Within r²SCAN, Zr$_2$MnIn (space group Pmma) (remark: With all its spins parallel, the crystal lies 13 meV per spin above this order in r2SCAN, which is far less than in the model. So its spins don't follow the model, and none of these values can be relied on) is found to have a paramagnetic Curie–Weiss temperature of 795 K.
Within optPBE-vdW, the neutral Ir vacancy in Sc$_3$Ir$_2$Sn (space group P4/mmm) (24-atom supercell) is found to have an electronic density of states near the Fermi level (within about 0.4 eV) of 0.618 states/eV per atom.
Within r²SCAN, LiCo$_5$Se$_8$ (space group F$\bar{4}$3m) is found to have a PDOS(E$_F$) of cobalt 3d orbitals per eV per atom of Co of 0.34 and a PDOS(E$_F$) of selenium 4p orbitals per eV per atom of Se of 0.31.
Holes in Ca2Ag3TaO6 (space group C2/m) was studied in r2SCAN + SOC, where its Seebeck coefficient at 900 K and a carrier concentration of 1e+18 cm⁻³ equals 861 uV/K, its Seebeck coefficient at 900 K and a carrier concentration of 1e+19 cm⁻³ equals 663 uV/K, its Seebeck coefficient at 900 K and a carrier concentration of 1e+20 cm⁻³ equals 464 uV/K and its Seebeck coefficient at 900 K and a carrier concentration of 1e+21 cm⁻³ equals 264 uV/K.
As measured, La2O3 (P-3m1) has a surface electron affinity of 1.9 eV. Within HSE06, a C-type La$_2$O$_3$(110) slab (La$_4$O$_6$-terminated, with LaO$_2$ beneath, from the bulk band edges) is found to have an E$_{vac}$ − E$_{CBM}$ of 0.1 eV.
TiVC (space group I$\bar{4}$m2) was studied in r2SCAN+rVV10, where its theoretical E$_{gap}$ equals 0.0 eV.
Within LDA, RbMg$_4$P$_2$As (space group P4/mmm) (under uniaxial strain of +3.6% in the [100] direction) (remark: without LO-TO splitting) is found to have a highest optical phonon frequency at Γ of 361 cm-1.
ordered Tl$_2$S$_{0.5}$Se$_{0.5}$ (space group C2/m) (-2.4% (010) biaxial strain, out-of-plane dimension fixed) was studied in HSE03, where its theoretical E$_{gap}$ equals 0.0 eV.